Simulation summary

ThCd2Sn (P4/mmm); r2SCAN; average QTAIM charge of Th 1.46 e; average QTAIM charge of Cd -0.32 e; average QTAIM charge of Sn -0.81 e
Ca6Sn2O (P-3m1); r2SCAN; average QTAIM charge of Ca 1.27 e; average QTAIM charge of Sn -2.61 e; average QTAIM charge of O -1.56 e
Li2CdPb (Fm-3m); r2SCAN; average QTAIM charge of Li 0.86 e; average QTAIM charge of Cd -0.53 e; average QTAIM charge of Pb -1.18 e
Ti3Co2 (P4/mmm); r2SCAN; average QTAIM charge of Ti 0.93 e; average QTAIM charge of Co -1.36 e
YCoIr2Ga4 (R-3m); r2SCAN; average QTAIM charge of Y 1.72 e; average QTAIM charge of Co 0.03 e; average QTAIM charge of Ir -1.46 e; average QTAIM charge of Ga 0.29 e
C5H6AgN3O3 (P1); r²SCAN+rVV10; average QTAIM charge of Ag 0.64 e; average QTAIM charge of C 0.29 e; average QTAIM charge of O -0.57 e; average QTAIM charge of N -0.55 e; average QTAIM charge of H 0.21 e
Au2SnS3 (Cmc2_1); r²SCAN+rVV10; average QTAIM charge of Au 0.15 e; average QTAIM charge of Sn 1.57 e; average QTAIM charge of S -0.62 e
RbNbCl6 (C2/c); r²SCAN+rVV10; average QTAIM charge of Rb 0.89 e; average QTAIM charge of Nb 2.47 e; average QTAIM charge of Cl -0.56 e
Fe2Ti3Sn(PO4)6 (P1); r²SCAN+U; average QTAIM charge of Fe 1.56 e; average QTAIM charge of Ti 2.28 e; average QTAIM charge of Sn 2.75 e; average QTAIM charge of P 3.91 e; average QTAIM charge of O -1.51 e
KLaSiS4 (P2_1); r²SCAN+rVV10; average QTAIM charge of K 0.85 e; average QTAIM charge of La 1.95 e; average QTAIM charge of Si 2.71 e; average QTAIM charge of S -1.38 e
Ca3Sn4 (Immm); r2SCAN; average QTAIM charge of Ca 1.38 e; average QTAIM charge of Sn -1.03 e
NbMo2 (I4/mmm); r2SCAN; average QTAIM charge of Nb 0.61 e; average QTAIM charge of Mo -0.31 e
La2CuIrO6 (P21/m); r²SCAN+U; average QTAIM charge of La 2.16 e; average QTAIM charge of Cu 1.16 e; average QTAIM charge of Ir 1.71 e; average QTAIM charge of O -1.20 e
Mg2MnTi2S6 (C2/m); r2SCAN; average QTAIM charge of Mg 1.71 e; average QTAIM charge of Mn 1.27 e; average QTAIM charge of Ti 1.74 e; average QTAIM charge of S -1.36 e
LiNiGa (P6_3/mmc); r2SCAN; average QTAIM charge of Li 0.84 e; average QTAIM charge of Ni -0.65 e; average QTAIM charge of Ga -0.19 e
MnRu2As (Fm-3m); r2SCAN; average QTAIM charge of Mn 0.81 e; average QTAIM charge of Ru -0.36 e; average QTAIM charge of As -0.08 e
YMg11Au (C2/m); r2SCAN; average QTAIM charge of Y 1.35 e; average QTAIM charge of Mg 0.80 e; average QTAIM charge of Au -5.83 e
HfP2O7 (Pnnm); r2SCAN; average QTAIM charge of Hf 2.89 e; average QTAIM charge of P 3.95 e; average QTAIM charge of O -1.54 e
La3CoIn3Sn2 (P-62m); r2SCAN; average QTAIM charge of La 1.34 e; average QTAIM charge of Co -0.64 e; average QTAIM charge of In -0.29 e; average QTAIM charge of Sn -1.26 e
ScAuGa (Pnma); r2SCAN; average QTAIM charge of Sc 1.64 e; average QTAIM charge of Au -1.65 e; average QTAIM charge of Ga 0.01 e
C15H17NO2 (P-1); r²SCAN+rVV10; average QTAIM charge of C 0.16 e; average QTAIM charge of H 0.08 e; average QTAIM charge of O -1.24 e; average QTAIM charge of N -1.33 e
La2PdS3 (C2/c); r²SCAN+rVV10; average QTAIM charge of La 1.89 e; average QTAIM charge of Pd -0.22 e; average QTAIM charge of S -1.19 e
PaHTeSe (R3m); r²SCAN+rVV10; average QTAIM charge of Pa 2.01 e; average QTAIM charge of H -0.53 e; average QTAIM charge of Te -0.62 e; average QTAIM charge of Se -0.86 e
Y2ZnIn3 (P63/mmc); r2SCAN; average QTAIM charge of Y 1.49 e; average QTAIM charge of Zn -0.51 e; average QTAIM charge of In -0.83 e
Ca3Mg7Zn2 (R-3m); r2SCAN; average QTAIM charge of Ca 1.29 e; average QTAIM charge of Mg 0.32 e; average QTAIM charge of Zn -3.05 e
V5CrMn4 (P4/mmm); r2SCAN; average QTAIM charge of V 0.59 e; average QTAIM charge of Cr -0.40 e; average QTAIM charge of Mn -0.63 e
UNiAl (P-62m); r2SCAN; average QTAIM charge of U 1.11 e; average QTAIM charge of Ni -1.87 e; average QTAIM charge of Al 0.76 e
Na3LiU2S6 (C2/m); r2SCAN; average QTAIM charge of Na 0.87 e; average QTAIM charge of Li 0.92 e; average QTAIM charge of U 2.10 e; average QTAIM charge of S -1.29 e
Sr2GaNbO6 (Fm-3m); r2SCAN; average QTAIM charge of Sr 1.64 e; average QTAIM charge of Ga 2.04 e; average QTAIM charge of Nb 2.84 e; average QTAIM charge of O -1.36 e
BaPd2SnSb (P4/nmm); r2SCAN; average QTAIM charge of Ba 1.28 e; average QTAIM charge of Pd -0.68 e; average QTAIM charge of Sn 0.19 e; average QTAIM charge of Sb -0.11 e
C17H15NO4 (P1); r²SCAN+rVV10; average QTAIM charge of C 0.08 e; average QTAIM charge of H 0.11 e; average QTAIM charge of O -0.84 e; average QTAIM charge of N 0.34 e
VIr3Ga2 (P4/mmm); r2SCAN; average QTAIM charge of V 1.29 e; average QTAIM charge of Ir -0.99 e; average QTAIM charge of Ga 0.84 e